crystal	functional	calculated electronic band gap [eV]
half-Heusler TiPtGe	HSEsol	1.6